Computed values

Formula & Space group & Functional & μ_0M_s [T] \\
\hline
GaCrVO6 & P42nm & r2SCAN+U & 0.27 \\